Calculated properties

ordered Si$_{0.75}$Ge$_{0.25}$N (Pm) by LDA (remark: doubtful: it includes the strain energy of another functional's geometry) -> formation energy referenced to the Pnnm phases of SiN and GeN 4.918 meV/atom